- CuInS$_{5}$Zn$_{3}$ (space group C222$_{1}$): r²SCAN cell volume V (Z = 4) 808.0 Å³, volume per atom 20.20 Å³